DFT-r2SCAN predicts that PtMgSr2 (space group Cmcm, #63) has an E_above_hull of 92 meV atom⁻¹, an atomization energy per atom of 3.26 eV/atom, a density of states at the Fermi level of 0.67 per eV per atom, a bare electronic specific heat coefficient γ of 6.32 mJ/(mol K²), a calculated density of 5.22 g cm⁻³ and a spin-orbit-corrected formation energy per atom of -0.492 eV/atom. DFT-r2SCAN gives Sc2Ru3Ir (space group P63/mmc) an E_above_hull of 51 meV atom⁻¹, an atomization energy per atom of 6.22 eV/atom, a density of states at the Fermi level of 0.82 per eV per atom, a bare electronic specific heat coefficient γ of 11.58 mJ/(mol K²), a calculated density of 10 g cm⁻³ and a spin-orbit-corrected formation energy per atom of -0.550 eV/atom. DFT-r2SCAN predicts that ZnAuNi6N2 (space group Fm-3m, #225) has an E_above_hull of 4 meV atom⁻¹, an atomization energy per atom of 4.34 eV/atom, a density of states at the Fermi level of 0.82 per eV per atom, a bare electronic specific heat coefficient γ of 19.3 mJ/(mol K²), a calculated density of 10 g cm⁻³ and a spin-orbit-corrected formation energy per atom of -0.108 eV/atom. r²SCAN+rVV10 predicts that AsTeSe4 (space group C2/m, #12) has an E_above_hull of 70 meV atom⁻¹, an atomization energy per atom of 2.72 eV/atom, a density of states at the Fermi level of 0.45 per eV per atom, a bare electronic specific heat coefficient γ of 6.36 mJ/(mol K²), a calculated density of 5.73 g cm⁻³ and a spin-orbit-corrected formation energy per atom of 0.011 eV/atom. DFT-r2SCAN gives Ir3V2Nb (space group P4/mmm, #123) an E_above_hull of 43 meV atom⁻¹, an atomization energy per atom of 6.77 eV/atom, a density of states at the Fermi level of 0.78 per eV per atom, a bare electronic specific heat coefficient γ of 11.04 mJ/(mol K²), a calculated density of 14.78 g cm⁻³ and a spin-orbit-corrected formation energy per atom of -0.578 eV/atom. DFT-r2SCAN predicts that Mg5PdAu6 (space group Immm) has an E_above_hull of 26 meV atom⁻¹, an atomization energy per atom of 3.33 eV/atom, a density of states at the Fermi level of 0.29 per eV per atom, a bare electronic specific heat coefficient γ of 8.3 mJ/(mol K²), a calculated density of 11.39 g cm⁻³ and a spin-orbit-corrected formation energy per atom of -0.565 eV/atom. DFT-r2SCAN predicts that Ga2NiTb (space group Cmcm, #63) has an E_above_hull of 14 meV atom⁻¹, a density of states at the Fermi level of 0.37 per eV per atom, a bare electronic specific heat coefficient γ of 3.44 mJ/(mol K²) and a calculated density of 8.63 g cm⁻³. DFT-r2SCAN gives Li3Mg4Cu (space group P4/mmm) an E_above_hull of 16 meV atom⁻¹, an atomization energy per atom of 1.99 eV/atom, a density of states at the Fermi level of 0.36 per eV per atom, a bare electronic specific heat coefficient γ of 6.72 mJ/(mol K²) and a calculated density of 2.01 g cm⁻³. DFT-r2SCAN gives Al2Au8Cu (space group P-1, #2) an E_above_hull of 31 meV atom⁻¹, an atomization energy per atom of 3.67 eV/atom, a density of states at the Fermi level of 0.26 per eV per atom, a bare electronic specific heat coefficient γ of 6.8 mJ/(mol K²), a calculated density of 15.06 g cm⁻³ and a spin-orbit-corrected formation energy per atom of -0.182 eV/atom. DFT-r2SCAN predicts that In5Pt (space group P2_1/m, #11) has an E_above_hull of 55 meV atom⁻¹, an atomization energy per atom of 3.20 eV/atom, a density of states at the Fermi level of 0.39 per eV per atom, a bare electronic specific heat coefficient γ of 5.46 mJ/(mol K²), a calculated density of 9.05 g cm⁻³ and a spin-orbit-corrected formation energy per atom of -0.246 eV/atom. DFT-r2SCAN predicts that La2AuZn5 (space group Cmcm) has an E_above_hull of 15 meV atom⁻¹, an atomization energy per atom of 2.82 eV/atom, a density of states at the Fermi level of 0.61 per eV per atom, a bare electronic specific heat coefficient γ of 11.60 mJ/(mol K²), a calculated density of 8.02 g cm⁻³ and a spin-orbit-corrected formation energy per atom of -0.498 eV/atom. DFT-r2SCAN gives Ir2NiBa (space group R-3m, #166) an E_above_hull of 102 meV atom⁻¹, an atomization energy per atom of 5.40 eV/atom, a density of states at the Fermi level of 0.59 per eV per atom, a bare electronic specific heat coefficient γ of 5.56 mJ/(mol K²), a calculated density of 10.5 g cm⁻³ and a spin-orbit-corrected formation energy per atom of -0.175 eV/atom. DFT-r2SCAN predicts that PdIr2Fe3 (space group P4/mmm, #123) has an E_above_hull of 2 meV atom⁻¹, an atomization energy per atom of 5.57 eV/atom, a density of states at the Fermi level of 0.59 per eV per atom, a bare electronic specific heat coefficient γ of 8.40 mJ/(mol K²), a calculated density of 13.5 g cm⁻³ and a spin-orbit-corrected formation energy per atom of -0.178 eV/atom. DFT-r2SCAN predicts that GaZn7Cu5 (space group Imm2, #44) has an E_above_hull of 82 meV atom⁻¹, an atomization energy per atom of 2.55 eV/atom, a density of states at the Fermi level of 0.18 per eV per atom, a bare electronic specific heat coefficient γ of 5.5 mJ/(mol K²) and a calculated density of 7.89 g cm⁻³. DFT-r2SCAN gives U3CaP4 (space group Cmmm, #65) an E_above_hull of 2 meV atom⁻¹, an atomization energy per atom of 5.35 eV/atom, a density of states at the Fermi level of 0.74 per eV per atom, a bare electronic specific heat coefficient γ of 13.92 mJ/(mol K²), a calculated density of 7.74 g cm⁻³ and a spin-orbit-corrected formation energy per atom of -1.362 eV/atom. DFT-r2SCAN gives La5Sn4 (space group Pnma) an E_above_hull of 0.0 meV atom⁻¹, an atomization energy per atom of 4.56 eV/atom, a density of states at the Fermi level of 0.32 per eV per atom, a bare electronic specific heat coefficient γ of 6.75 mJ/(mol K²), a calculated density of 6.40 g cm⁻³ and a spin-orbit-corrected formation energy per atom of -0.933 eV/atom. r²SCAN+rVV10 gives CsHPo (space group Amm2, #38) an E_above_hull of 13 meV atom⁻¹, an atomization energy per atom of 2.49 eV/atom, a density of states at the Fermi level of 0.49 per eV per atom, a bare electronic specific heat coefficient γ of 3.45 mJ/(mol K²), a calculated density of 5.23 g cm⁻³ and a spin-orbit-corrected formation energy per atom of -0.612 eV/atom. r²SCAN+rVV10 predicts that FeSe2F2 (space group Cmmm, #65) has an E_above_hull of 254 meV atom⁻¹, an atomization energy per atom of 3.64 eV/atom, a density of states at the Fermi level of 0.46 per eV per atom, a bare electronic specific heat coefficient γ of 5.40 mJ/(mol K²) and a calculated density of 4.43 g cm⁻³. DFT-r2SCAN gives NbFeB4 (space group P6/mmm) an E_above_hull of 121 meV atom⁻¹, an atomization energy per atom of 6.35 eV/atom, a density of states at the Fermi level of 0.28 per eV per atom, a bare electronic specific heat coefficient γ of 4.02 mJ/(mol K²) and a calculated density of 6.34 g cm⁻³. DFT-r2SCAN gives FeRu2Ir6 (space group C2/m) an E_above_hull of 51 meV atom⁻¹, an atomization energy per atom of 6.69 eV/atom, a density of states at the Fermi level of 0.89 per eV per atom, a bare electronic specific heat coefficient γ of 18.81 mJ/(mol K²), a calculated density of 18.78 g cm⁻³ and a spin-orbit-corrected formation energy per atom of -0.034 eV/atom. DFT-r2SCAN gives ZnPt4Nb5 (space group P4/mmm, #123) an E_above_hull of 36 meV atom⁻¹, an atomization energy per atom of 6.22 eV/atom, a density of states at the Fermi level of 0.52 per eV per atom, a bare electronic specific heat coefficient γ of 12.3 mJ/(mol K²), a calculated density of 13.53 g cm⁻³ and a spin-orbit-corrected formation energy per atom of -0.582 eV/atom. DFT-r2SCAN gives Ti4RhIr2 (space group R-3m) an E_above_hull of 39 meV atom⁻¹, an atomization energy per atom of 6.30 eV/atom, a density of states at the Fermi level of 0.54 per eV per atom, a bare electronic specific heat coefficient γ of 8.96 mJ/(mol K²), a calculated density of 9.94 g cm⁻³ and a spin-orbit-corrected formation energy per atom of -0.808 eV/atom. DFT-r2SCAN gives NdMn4Al8 (space group I4/mmm) an E_above_hull of 9 meV atom⁻¹, a density of states at the Fermi level of 0.32 per eV per atom, a bare electronic specific heat coefficient γ of 9.9 mJ/(mol K²), a calculated density of 4.67 g cm⁻³ and a non-4f contribution to the total magnetic moment of 0.00 μB per formula unit. DFT-r2SCAN predicts that Hg3NaF8 (space group Pm-3m, #221) has an E_above_hull of 56 meV atom⁻¹, an atomization energy per atom of 2.50 eV/atom, a density of states at the Fermi level of 1.13 per eV per atom, a bare electronic specific heat coefficient γ of 32.0 mJ/(mol K²), a calculated density of 7.89 g cm⁻³ and a spin-orbit-corrected formation energy per atom of -1.705 eV/atom. DFT-r2SCAN gives In4Mg3Ca (space group P4/mmm, #123) an E_above_hull of 53 meV atom⁻¹, an atomization energy per atom of 2.35 eV/atom, a density of states at the Fermi level of 0.35 per eV per atom, a bare electronic specific heat coefficient γ of 6.56 mJ/(mol K²) and a calculated density of 4.96 g cm⁻³. DFT-r2SCAN predicts that GaInPt2Mg4 (space group P-6m2, #187) has an E_above_hull of 34 meV atom⁻¹, an atomization energy per atom of 3.57 eV/atom, a density of states at the Fermi level of 0.30 per eV per atom, a bare electronic specific heat coefficient γ of 5.60 mJ/(mol K²), a calculated density of 7.46 g cm⁻³ and a spin-orbit-corrected formation energy per atom of -0.627 eV/atom. r²SCAN+rVV10 gives AuSn2Sb2 (space group Pbam) an E_above_hull of 134 meV atom⁻¹, an atomization energy per atom of 3.21 eV/atom, a density of states at the Fermi level of 0.43 per eV per atom, a bare electronic specific heat coefficient γ of 5.10 mJ/(mol K²), a calculated density of 8.66 g cm⁻³ and a spin-orbit-corrected formation energy per atom of 0.057 eV/atom. DFT-r2SCAN predicts that FeNiZn (space group I4mm) has an E_above_hull of 89 meV atom⁻¹, an atomization energy per atom of 3.68 eV/atom, a density of states at the Fermi level of 0.52 per eV per atom, a bare electronic specific heat coefficient γ of 3.66 mJ/(mol K²) and a calculated density of 8.44 g cm⁻³. DFT-r2SCAN predicts that Mg2TiPd8 (space group C2/m) has an E_above_hull of 54 meV atom⁻¹, an atomization energy per atom of 4.25 eV/atom, a density of states at the Fermi level of 0.53 per eV per atom, a bare electronic specific heat coefficient γ of 13.8 mJ/(mol K²) and a calculated density of 9.43 g cm⁻³. DFT-r2SCAN predicts that Ba6Ru2ON6 (space group R-3) has an E_above_hull of 0.0 meV atom⁻¹, an atomization energy per atom of 4.70 eV/atom, a density of states at the Fermi level of 0.33 per eV per atom, a bare electronic specific heat coefficient γ of 11.6 mJ/(mol K²) and a calculated density of 5.79 g cm⁻³. DFT-r2SCAN gives ZrNbAlC (space group P-6m2) an E_above_hull of 52 meV atom⁻¹, an atomization energy per atom of 6.50 eV/atom, a density of states at the Fermi level of 0.37 per eV per atom, a bare electronic specific heat coefficient γ of 3.44 mJ/(mol K²) and a calculated density of 5.86 g cm⁻³. DFT-r2SCAN gives RhNi4Co5 (space group P1, #1) an E_above_hull of 41 meV atom⁻¹, an atomization energy per atom of 4.75 eV/atom, a density of states at the Fermi level of 0.93 per eV per atom, a bare electronic specific heat coefficient γ of 21.8 mJ/(mol K²) and a calculated density of 9.51 g cm⁻³.